formula; symmetry; functional; result
In2TeS; Ima2; DFT (r2SCAN); "unit cell volume 477.0 Å³; number of formula units Z 4"
Sc5PdGa4; P4/mmm; DFT (r2SCAN); unit cell volume (Z = 1) 185.2 Å³
Sc2Os3Co2C4; Pbam; DFT (PBE); volume of the conventional unit cell (Z = 2) 265.5 Å³
Rb3CuI2; Immm; HSE03; "cell volume (Z = 2) 607.6 Å³; volume per atom 50.63 Å³"